Simulation summary

[MEAM (force field)] Ni3CoMn6 (P4mm): unit cell volume (Z = 1) = 118.1 Å³
[MACE-MPA-0 (machine-learned potential)] Mn2FeIn (P4/mmm) (remark: doubtful: it relaxed to a cell whose proportions differ from the given one's by over 8%): unit cell volume (4 atoms) = 59.06 Å³, volume per atom = 14.77 Å³
[optB88-vdW] Co2WB4 (Immm): conventional cell volume (Z = 2) = 116.4 Å³
[MACE-MPA-0 (machine-learned potential)] CdZn2In2O6 (R3m): cell volume (hexagonal axes, 33 atoms) = 463.2 Å³
[r2SCAN+rVV10] delafossite-type NbCuN2: cell volume (hexagonal axes) = 147.6 Å³, number of formula units Z = 3
[DFT (r2SCAN)] NiY2BaO5 (Immm): conventional cell volume (Z = 2) = 245.2 Å³
[DFT (r2SCAN)] K3SbS4 (I-43m): cell volume V = 465.0 Å³, number of atoms in the cell = 16
[vdW-DF2] PbSi7C8 (F-43m): conventional cell volume = 757.7 Å³, number of atoms in the cell = 64, volume per atom = 11.84 Å³
[DFT-PBEsol] γ-zirconium monohydride: unit-cell volume = 50.86 Å³, number of atoms in the cell = 4
[HSE06+D3(BJ)] C3H3N7S3 (P-1): unit cell volume = 440.8 Å³, number of atoms in the cell = 32
[DFT (LDA)] thallium tetrafluoroaluminate (TlAlF4) (I4/mcm): conventional cell volume (24 atoms) = 309.4 Å³
[DFT (LDA)] cubic spinel cadmium indate: unit cell volume (56 atoms) = 766.5 Å³